Calculated properties

When TlMo6O17 (P-3m1) is calculated with DFT-r2SCAN, the magnetic moment is 0.00 μ_B/atom.